Computed values

Y<sub>5</sub>Sn<sub>3</sub> (No. 193); r²SCAN; average Bader volume of Y 20.4 Å3; average Bader volume of Sn 42.3 Å3